| Compound | Space group | Case | Functional | Remark | Magnetization M [Bohr magnetons per atom] |
|---|---|---|---|---|---|
| Rb2Mn3Br8 | R-3m | - | r2SCAN+U+rVV10 | the magnetic order is undecided | 1.15 |
| VWCo2Sb2 | No. 115 | - | rSCAN | - | 0.50 |
| KNaGa2Ti4O12 | No. 11 | - | r2SCAN meta-GGA | - | 0.00 |
| Sc2Ni | No. 227 | - | r2SCAN+rVV10 | - | 0.00 |
| CuHg2AlTe4 | No. 17 | - | HSE06 hybrid DFT | - | 0.00 |
| Ba5Sc6O14 | No. 36 | - | PBE0 | - | 0.00 |
| CsHf2Sb2N | No. 123 | - | r2SCAN meta-GGA | - | 0.00 |
| Ti3Zn2Ga2 | Cmmm | - | r2SCAN meta-GGA | - | 0.00 |
| CaGd2Te4 | P2/m | - | r2SCAN+rVV10 | the magnetic order is undecided | 0.00 |
| Zn3CoO4 | No. 31 | - | r2SCAN+U | - | 0.00 |
| Fe6AlGe2 | No. 189 | - | AM05 | - | 1.35 |
| SrZnF6 | No. 2 | - | r2SCAN meta-GGA | - | 0.25 |
| Rb4Ac3PuS8 | No. 166 | - | r2SCAN+rVV10 | - | 0.31 |
| Ca2Fe3RhAs4 | No. 132 | - | r2SCAN meta-GGA | the magnetic order is undecided | 0.27 |
| ZrCo2P2 | No. 139 | - | HSE06 hybrid DFT | - | 0.33 |
| Ru2NbSn | I4/mmm | - | r2SCAN meta-GGA | - | 0.00 |
| Mg6MnAs2 | No. 189 | -0.75% [0001] uniaxial strain | HSE06 hybrid DFT | - | 0.46 |
| Ag3Al5Se9 | No. 33 | - | r2SCAN+rVV10 | - | 0.00 |
| SrHfFe4Ge4 | C2/m | - | SCAN | - | 0.88 |
| ZrMn6GaPb5 | P-6m2 | - | DFT-LDA | not the ground state | 1.04 |
| Co8SiGe3 | No. 221 | - | r2SCAN meta-GGA | doubtful | 0.48 |
| Cs4NpO5 | No. 79 | - | r2SCAN+rVV10 | - | 0.00 |
| Rb2AcUTe4 | No. 10 | - | r2SCAN+rVV10 | - | 0.38 |
| Ba3CrS5 | No. 193 | - | r2SCAN meta-GGA | - | 0.00 |
| Mn2FeTaO6 | No. 146 | - | r2SCAN+U | - | 0.00 |
| Mn5Co3PtNi | No. 99 | - | LDA (VWN) | - | 2.11 |
| Ag16Sn7TcSe16S8 | No. 6 | - | r2SCAN+rVV10 | - | 0.00 |
| La2W3O12 | No. 113 | - | r2SCAN0 | - | 0.00 |
| Li12AgPa3Se16 | No. 5 | - | r2SCAN meta-GGA | - | 0.00 |
| Th3AsN3 | No. 148 | - | r2SCAN meta-GGA | - | 0.00 |
| LiTiCoGe | No. 216 | - | r2SCAN meta-GGA | - | 0.00 |
| Ba7CoV6O21Cl4 | No. 63 | - | r2SCAN+U | - | 0.08 |